Q: What does HSE06+SOC give for electrons in the conduction band of Mg3N2 [Ia-3]?
A: The thermopower S with 1e+18 carriers/cm³ at 900 K is -443 μV K⁻¹, the thermopower S with 1e+19 carriers/cm³ at 900 K is -250 μV K⁻¹ and the thermopower S with 1e+20 carriers/cm³ at 900 K is -94 μV K⁻¹.

Task: estimate the r2SCAN+SOC result for valence-band holes in BaPtF6 [R-3m] (remark: The holes are so heavy that they may hop rather than move in bands, which the calculation assumes).
Answer: thermopower S with 1e+18 carriers/cm³ at 900 K 838 μV K⁻¹, thermopower S with 1e+19 carriers/cm³ at 900 K 640 μV K⁻¹, thermopower S with 1e+20 carriers/cm³ at 900 K 441 μV K⁻¹ and thermopower S with 1e+21 carriers/cm³ at 900 K 238 μV K⁻¹

Q: What does r2SCAN+SOC give for valence-band holes in hexagonal Pr2O3?
A: The thermopower S with 1e+18 carriers/cm³ at 900 K is 907 μV K⁻¹, the thermopower S with 1e+19 carriers/cm³ at 900 K is 709 μV K⁻¹, the thermopower S with 1e+20 carriers/cm³ at 900 K is 510 μV K⁻¹ and the thermopower S with 1e+21 carriers/cm³ at 900 K is 314 μV K⁻¹.

Task: estimate the HSE06+SOC result for electrons in the conduction band of WN2 [Fd-3m].
Answer: thermopower S with 1e+18 carriers/cm³ at 900 K -517 μV K⁻¹, thermopower S with 1e+19 carriers/cm³ at 900 K -322 μV K⁻¹ and thermopower S with 1e+20 carriers/cm³ at 900 K -147 μV K⁻¹

Q: What does r2SCAN+SOC give for valence-band holes in ordered ZnTe0.5S0.5 [Cm]?
A: The thermopower S with 1e+18 carriers/cm³ at 900 K is 645 μV K⁻¹, the thermopower S with 1e+19 carriers/cm³ at 900 K is 447 μV K⁻¹, the thermopower S with 1e+20 carriers/cm³ at 900 K is 253 μV K⁻¹ and the thermopower S with 1e+21 carriers/cm³ at 900 K is 75 μV K⁻¹.

Q: What does HSE06+SOC give for electrons in the conduction band of BaBi6O4(PO4)4 [P-1]?
A: The thermopower S with 1e+18 carriers/cm³ at 900 K is -748 μV K⁻¹, the thermopower S with 1e+19 carriers/cm³ at 900 K is -549 μV K⁻¹, the thermopower S with 1e+20 carriers/cm³ at 900 K is -350 μV K⁻¹ and the thermopower S with 1e+21 carriers/cm³ at 900 K is -146 μV K⁻¹.

Q: What does r2SCAN+SOC give for electrons in the conduction band of ordered Ba0.2Sr0.8Te [I4/mmm]?
A: The thermopower S with 1e+18 carriers/cm³ at 900 K is -606 μV K⁻¹, the thermopower S with 1e+19 carriers/cm³ at 900 K is -408 μV K⁻¹, the thermopower S with 1e+20 carriers/cm³ at 900 K is -219 μV K⁻¹ and the thermopower S with 1e+21 carriers/cm³ at 900 K is -72 μV K⁻¹.

Q: What does HSE06+SOC give for holes in TlH2PO3 [Pna21]?
A: The thermopower S with 1e+18 carriers/cm³ at 900 K is 748 μV K⁻¹, the thermopower S with 1e+19 carriers/cm³ at 900 K is 549 μV K⁻¹, the thermopower S with 1e+20 carriers/cm³ at 900 K is 351 μV K⁻¹ and the thermopower S with 1e+21 carriers/cm³ at 900 K is 151 μV K⁻¹.

Q: What does HSE06+SOC give for electrons in the conduction band of AgTaS3 [Cmcm]?
A: The thermopower S with 1e+18 carriers/cm³ at 900 K is 2 μV K⁻¹, the thermopower S with 1e+19 carriers/cm³ at 900 K is -240 μV K⁻¹, the thermopower S with 1e+20 carriers/cm³ at 900 K is -181 μV K⁻¹ and the thermopower S with 1e+21 carriers/cm³ at 900 K is -76 μV K⁻¹.

Q: What does HSE06+SOC give for electrons in CuMg14AlO16 [P4/mmm]?
A: The thermopower S with 1e+18 carriers/cm³ at 900 K is -502 μV K⁻¹, the thermopower S with 1e+19 carriers/cm³ at 900 K is -307 μV K⁻¹ and the thermopower S with 1e+20 carriers/cm³ at 900 K is -131 μV K⁻¹.

Task: estimate the HSE06+SOC result for valence-band holes in ordered Ba0.5Sr0.5ZnF4 [I-4].
Answer: thermopower S with 1e+18 carriers/cm³ at 900 K 781 μV K⁻¹, thermopower S with 1e+19 carriers/cm³ at 900 K 582 μV K⁻¹, thermopower S with 1e+20 carriers/cm³ at 900 K 384 μV K⁻¹ and thermopower S with 1e+21 carriers/cm³ at 900 K 189 μV K⁻¹

Task: estimate the r2SCAN+SOC result for holes in YZnPO [R-3m].
Answer: thermopower S with 1e+18 carriers/cm³ at 900 K 642 μV K⁻¹, thermopower S with 1e+19 carriers/cm³ at 900 K 444 μV K⁻¹, thermopower S with 1e+20 carriers/cm³ at 900 K 247 μV K⁻¹ and thermopower S with 1e+21 carriers/cm³ at 900 K 68 μV K⁻¹